DFT results

With B3LYP, we obtain for layered perovskite lanthanum dititanate [P21, no. 4] a unit-cell volume (44 atoms) of 579.0 Å³.